First-principles data

formula & symmetry & functional & remark & result \\
\hline
CO$_{3}$Rb & C2/c, no. 15 & r2SCAN meta-GGA & - & volume of the conventional unit cell 617.6 Å³; number of atoms in the cell 40; volume per atom 15.44 Å³ \\
BaLaPt4 & F-43m & r2SCAN meta-GGA & - & volume of the conventional unit cell 492.5 Å³; number of atoms in the cell 24 \\
ordered W$_{0.75}$Mo$_{0.25}$Se$_{2}$ & Pmm2, no. 25 & PET-OMat-S+D3(BJ) (machine-learned potential) & - & volume of the conventional unit cell 239.2 Å³; number of atoms in the cell 12 \\
V$_{6}$Mo$_{5}$Sn intermetallic & Immm, no. 71 & r2SCAN meta-GGA & - & volume of the conventional unit cell (24 atoms) 353.0 Å³ \\
HgIn$_{8}$PbSe$_{20}$Zn$_{5}$ & I$\bar{4}$, no. 82 & r2SCAN+rVV10 & - & volume of the conventional unit cell (Z = 2) 1880 Å³; volume per atom 26.86 Å³ \\
AsGa$_{3}$P$_{2}$ & Cc, no. 9 & DFT (PBEsol) & - & volume of the conventional unit cell 501.4 Å³; number of atoms in the cell 24 \\
ScMgAsSe & P4/mmm & HSE06+D3 & - & volume of the conventional unit cell (4 atoms) 78.24 Å³ \\
fcc Ar & - & CHGNet 0.3.0+D3(BJ) (machine-learned potential) & - & volume of the conventional unit cell 162.0 Å³; number of atoms in the cell 4 \\
Hg$_{4}$O$_{4}$Si & P$\bar{1}$, no. 2 & r2SCAN+rVV10 & - & volume of the conventional unit cell (Z = 4) 617.4 Å³ \\
CCTO (CaCu$_{3}$O$_{12}$Ti$_{4}$) & - & DFT (PBE) & - & volume of the conventional unit cell (Z = 2) 415.2 Å³; volume per atom 10.38 Å³ \\
Cu$_{2}$AuIn intermetallic & F$\bar{4}$3m, no. 216 & DFT (PBE) & - & volume of the conventional unit cell (16 atoms) 257.6 Å³ \\
cadmium hafnium oxide CdHfO$_{3}$ & Cm, no. 8 & revPBE & - & volume of the conventional unit cell 263.4 Å³; number of atoms in the cell 20 \\
barium rhodium antimonide Ba$_{4}$RhSb & C2/c, no. 15 & r2SCAN meta-GGA & - & volume of the conventional unit cell 1005 Å³; number of formula units Z 4 \\
wurtzite LaN & P6$_{3}$mc, no. 186 & MACE-MPA-0 (machine-learned potential) & doubtful: it relaxed to a cell whose proportions differ from the given one's by over 8% & volume of the conventional unit cell 86.72 Å³; number of atoms in the cell 4; volume per atom 21.68 Å³ \\
Ni29Ir2O32 & C2/m & r2SCAN+U & - & volume of the conventional unit cell 1181 Å³; number of formula units Z 2 \\
Au$_{2}$Mg intermetallic & P6$_{3}$/mmc, no. 194 & r2SCAN meta-GGA & - & volume of the conventional unit cell 104.3 Å³; number of formula units Z 2 \\
B$_{3}$N$_{2}$P & Imm2, no. 44 & BLYP & - & volume of the conventional unit cell (Z = 2) 97.40 Å³; volume per atom 8.117 Å³ \\
manganese iridium rhodium silicide Mn$_{4}$IrRhSi$_{2}$ & P$\bar{4}$m2, no. 115 & PET-OMat-S (machine-learned potential) & - & volume of the conventional unit cell (8 atoms) 98.05 Å³ \\
MnNi & P4/mmm & DFT (PBE) & - & volume of the conventional unit cell (2 atoms) 23.40 Å³ \\
K3Ce2TmS6 & C2/m & r2SCAN+rVV10 & - & volume of the conventional unit cell (Z = 2) 644.2 Å³; volume per atom 26.84 Å³ \\
thiospinel CuTi2S4 & Fd-3m & r2SCAN meta-GGA & - & volume of the conventional unit cell 994.6 Å³; number of formula units Z 8 \\
Ni$_{8}$Al$_{2}$Sn intermetallic & C2/m, no. 12 & r2SCAN meta-GGA & - & volume of the conventional unit cell 257.0 Å³; number of formula units Z 2; volume per atom 11.68 Å³ \\
Mn$_{4}$Co$_{8}$Zn$_{3}$In intermetallic & Pm$\bar{3}$m, no. 221 & DFT-LDA & - & volume of the conventional unit cell (16 atoms) 176.4 Å³ \\
Cd4TeSeS2 & I-42m & r2SCAN+rVV10 & - & volume of the conventional unit cell 449.0 Å³; number of formula units Z 2 \\